CuAl2-type Fe2B, (111) slab by r2SCAN -> electron work function 4.31 eV; vs observed: Fe2B (I4/mcm): work function = 3.3 eV
oxide argyrodite Li6O(PO4)Br by HSE06 -> optical permittivity ε_opt 2.70, optical index n 1.64, Δn 0.000, reflectance in the transparent region below the gap 0.059, electronic dipole polarizability 12.2 Å³ per formula unit
Ti4TaRh3 (P4/mmm) by r2SCAN (remark: elastically unstable) -> elastic tensor component C11 199 GPa, elastic tensor component C12 232 GPa, elastic tensor component C13 147 GPa, elastic tensor component C33 255 GPa, elastic tensor component C44 69.0 GPa, elastic tensor component C66 70.3 GPa
Y2MnO4(AsO4) (I-4m2) by r2SCAN+U -> E_form -2.62 eV atom⁻¹
NiPtF6 (P-31c) by r2SCAN+U -> Bader partial charge averaged over Ni sites 1.55 e, Bader partial charge averaged over Pt sites 2.07 e, Bader partial charge averaged over F sites -0.60 e
Ti10CoSnSb4 (I422) by r2SCAN + SOC -> magnetocrystalline anisotropy coefficient -0.13 MJ/m³, magnetic anisotropy ΔE -0.23 meV per magnetic atom, magnetic polarization J (spin only) 0.07 T
LaAg2 (P6/mmm) by r2SCAN -> K_0 59 GPa
CaPtCuGe2 (I-4m2) by r2SCAN -> wavelength of the reflectance dip 510 nm, reflectivity at the dip 31 %
TeO2 (Fdd2), electron transport by HSE06 + SOC -> maximum S²σ/τ at 300 K for abs(S) ≥ 100 μV/K 3.3 ×10¹⁰ W/(m K² s), maximum S²σ/τ at 600 K for abs(S) ≥ 100 μV/K 20 ×10¹⁰ W/(m K² s)
Zr3Rh2Sn3 (P-62m) by r2SCAN -> average interband contribution to Im(ε) in the 800–2500 nm range 46
Mg2Ta2O5 (R-3) by r2SCAN -> theoretical density 8.11 g/cm3, energy relative to competing phases 52 meV atom⁻¹, E_coh per atom 6.50 eV atom⁻¹, density of states at the Fermi level 0.03 per eV per atom
Cu5MnO4 (P4/mmm) by r2SCAN+U -> magnetic moment 0.00 Bohr magnetons per atom